{"formula": "La₂LiNaS₄", "sg": "#74", "xc": "HSE06", "calculated band gap [eV]": 3.16}
{"formula": "rock-salt IK", "case": "p-type conduction", "xc": "r2SCAN+SOC", "Seebeck coefficient S at T = 600 K and doping concentration 1e+18 cm⁻³ [μV K⁻¹]": 709, "Seebeck coefficient S at T = 600 K and doping concentration 1e+19 cm⁻³ [μV K⁻¹]": 511, "Seebeck coefficient S at T = 600 K and doping concentration 1e+20 cm⁻³ [μV K⁻¹]": 315, "Seebeck coefficient S at T = 600 K and doping concentration 1e+21 cm⁻³ [μV K⁻¹]": 140}
{"formula": "Al₅Co₄Cu", "sg": "#123", "xc": "MACE-MPA-0 (machine-learned potential)", "elastic stiffness constant C44 [GPa]": 121.7, "ν_H": 0.274, "speed of sound (longitudinal, polycrystalline) [km s⁻¹]": 7.024, "transverse wave speed c_T in a polycrystalline solid [km s⁻¹]": 3.922, "θ_D from elastic constants [K]": 570.3}
{"formula": "PdSnF6", "sg": "P-31c", "xc": "r2SCAN", "avg. Bader charge (Pd) [e]": 1.41, "avg. Bader charge (Sn) [e]": 2.85, "avg. Bader charge (F) [e]": -0.71}
{"formula": "HfMo", "sg": "Pm-3m", "xc": "r2SCAN", "formation energy per atom [eV per atom]": 0.06}
{"formula": "Fe₆SiV", "sg": "#123", "xc": "r2SCAN", "slope of ln(magnetic moment) vs. ln(volume)": 1.28, "bulk modulus (K) [GPa]": 154}
{"formula": "As₂Co₂Hf₇", "sg": "#44", "xc": "r2SCAN", "closest Hf–Co contact distance [Å]": 2.52, "closest Hf–As contact distance [Å]": 2.75}
{"formula": "Ba2AuAs", "sg": "R-3m", "xc": "HSE06", "minimum optical phonon frequency ω_min at the Γ point (imaginary modes negative) [cm-1]": 45.61}
{"formula": "Ba₄O₁₀PtTi₂", "sg": "#64", "xc": "r2SCAN", "avg. Bader charge (Ba) [e]": 1.60, "avg. Bader charge (Pt) [e]": 1.44, "avg. Bader charge (Ti) [e]": 2.26, "avg. Bader charge (O) [e]": -1.24}
{"formula": "La4Cu2Ag5", "sg": "P2/m", "xc": "r2SCAN", "elastic tensor component C44 [GPa]": 15.9, "elastic tensor component C55 [GPa]": 12.6, "elastic tensor component C66 [GPa]": 20.4, "elastic tensor component C15 [GPa]": -5.7, "elastic tensor component C25 [GPa]": 0.7, "elastic tensor component C35 [GPa]": -3.5}
{"formula": "Bi4Sb3Te", "sg": "Pm", "xc": "r2SCAN+rVV10", "ρ [g/cm^3]": 8.43, "decomposition energy (negative if stable) [meV atom⁻¹]": 56, "cohesive energy E_c [eV per atom]": 2.62, "N(E_F) [per eV per atom]": 0.54}
{"formula": "Cs₂H₄Mg", "sg": "#139", "case": "p-type conduction", "xc": "r2SCAN+SOC", "Seebeck coefficient S at room temperature and doping concentration 1e+18 cm⁻³ [μV K⁻¹]": 667, "Seebeck coefficient S at room temperature and doping concentration 1e+19 cm⁻³ [μV K⁻¹]": 470, "Seebeck coefficient S at room temperature and doping concentration 1e+20 cm⁻³ [μV K⁻¹]": 276, "Seebeck coefficient S at room temperature and doping concentration 1e+21 cm⁻³ [μV K⁻¹]": 108}
{"formula": "Al₄O₁₅Sc₂Sr₆", "sg": "#5", "xc": "r2SCAN", "elastic tensor component C11 [GPa]": 191, "elastic tensor component C12 [GPa]": 59.4, "elastic tensor component C13 [GPa]": 91.6, "elastic tensor component C22 [GPa]": 219, "elastic tensor component C23 [GPa]": 67.6, "elastic tensor component C33 [GPa]": 202}
{"formula": "ErIrSi", "sg": "#62", "xc": "r2SCAN", "L* (CIELAB colour)": 70, "CIE a*": -1, "yellowness (b*)": -1, "C*_ab": 1}
{"formula": "AlN₂Ti(001) surface", "sg": "#123", "xc": "r2SCAN", "remark": "on the AlN side of (001), O next to Al, H to N", "r2SCAN energy of H₂O fragments coadsorbed on neighboring sites [eV]": -1.20}
{"formula": "Zn5In2S8", "sg": "I-4m2", "case": "electrons", "xc": "r2SCAN+SOC", "Seebeck coefficient S at T = 900 K and doping concentration 1e+18 cm⁻³ [μV K⁻¹]": -438, "Seebeck coefficient S at T = 900 K and doping concentration 1e+19 cm⁻³ [μV K⁻¹]": -246, "Seebeck coefficient S at T = 900 K and doping concentration 1e+20 cm⁻³ [μV K⁻¹]": -97}
{"formula": "In₆MgO₁₂W", "sg": "#2", "xc": "r2SCAN+U", "E_hull [meV atom⁻¹]": 57, "ρ [g/cm^3]": 7.17}
{"formula": "Al₂BaO₁₄P₄", "sg": "#2", "case": "vacancy on the O sublattice, 2i position, fractional coordinates 0.07, 0.68, 0.26", "xc": "DD-RSH-CAM", "trap level E_t − E_v (2+/0) [eV]": 4.61, "trap depth E_c − E_t (2+/0) [eV]": 5.67, "trap level E_t − E_v (0/2−) [eV]": 8.77, "trap depth E_c − E_t (0/2−) [eV]": 1.51}
{"formula": "BaCaZnP2", "sg": "Cmc21", "case": "Ba vacancy", "xc": "HSE06", "remark": "further charges may be stable", "trap level E_t − E_v (2+/2−) [eV]": 0.16, "trap depth E_c − E_t (2+/2−) [eV]": 1.04}
{"formula": "Au₂BaLaSb₂", "sg": "#194", "xc": "r2SCAN+rVV10", "density of states at the Fermi energy [per eV per atom]": 0.38}
{"formula": "HfPd8", "sg": "I4/mmm", "xc": "r2SCAN", "interband imaginary permittivity ε″ at 0.5 eV": 57, "interband imaginary permittivity ε″ at 0.75 eV": 46, "interband imaginary permittivity ε″ at 1 eV": 42, "interband imaginary permittivity ε″ at 1.25 eV": 32, "interband imaginary permittivity ε″ at 1.5 eV": 23, "interband imaginary permittivity ε″ at 2 eV": 18}
{"formula": "AuBi₂Zr₆", "sg": "#189", "xc": "r2SCAN", "elastic tensor component C11 [GPa]": 192, "elastic tensor component C12 [GPa]": 87.2, "elastic tensor component C13 [GPa]": 78.5, "elastic tensor component C33 [GPa]": 156, "elastic tensor component C44 [GPa]": 65.1}
{"formula": "LaLuS₃", "sg": "#62", "xc": "r2SCAN", "minimum optical phonon frequency ω_min at the Γ point (imaginary modes negative) [cm-1]": 37.78}
{"formula": "tetragonal WSi2", "sg": "I4/mmm", "xc": "r2SCAN", "√⟨u²⟩ per Cartesian component for W at 298 K [Å]": 0.042, "√⟨u²⟩ per Cartesian component for Si at 298 K [Å]": 0.058}
{"formula": "InB3O6", "sg": "C2", "case": "holes", "xc": "r2SCAN+SOC", "Seebeck coefficient S at T = 900 K and doping concentration 1e+18 cm⁻³ [μV K⁻¹]": 792, "Seebeck coefficient S at T = 900 K and doping concentration 1e+19 cm⁻³ [μV K⁻¹]": 594, "Seebeck coefficient S at T = 900 K and doping concentration 1e+20 cm⁻³ [μV K⁻¹]": 397, "Seebeck coefficient S at T = 900 K and doping concentration 1e+21 cm⁻³ [μV K⁻¹]": 207}
{"formula": "a-LaO (atomic ratio La:O = 40:60)", "case": "N substitutional on O, avg. over sites, E_F = 0 at the VBM, N₂ and O₂ molecule references", "xc": "HSE06", "remark": "this method failed its lab check; a learned potential made the glass", "formation energy for q = +1 [eV]": 2.93, "formation energy for q = 0 [eV]": 5.55, "formation energy for q = -1 [eV]": 7.57}
{"formula": "Al₅CuTi₂", "sg": "#65", "xc": "PBEsol", "minimum optical phonon frequency ω_min at the Γ point (imaginary modes negative) [cm-1]": 139.1, "electron-phonon mass enhancement parameter λ": 0.163, "electron mean free path at room temperature [nm]": 17.00}
{"formula": "PdRhSnZn", "sg": "#216", "xc": "r2SCAN", "Drude plasma frequency [eV]": 6.64, "Fermi velocity v_F (rms) [×10⁵ m/s]": 7.21, "resistivity–mean free path product (ρλ) [×10⁻¹⁶ Ω m²]": 8.50}
{"formula": "La4In3Si", "sg": "Pmm2", "xc": "r2SCAN", "K_0 [GPa]": 53}
{"formula": "Ca2Zn3In", "sg": "Cm", "xc": "r2SCAN", "ρλ figure of merit along the worst transport axis [×10⁻¹⁶ Ω m²]": 25.3}
{"formula": "Ho2RhGe2", "sg": "C2/m", "case": "(001) surface", "xc": "RPA, on RPBE's structures", "OH adsorption energy (RPA) [eV]": -1.97, "E_ads(O) from the RPA [eV]": -1.96, "adsorption energy difference (O minus OH) in the random phase approximation [eV]": 0.01}
{"formula": "F₆GaIn₂Na", "sg": "#225", "xc": "HSE06", "calculated band gap [eV]": 4.08}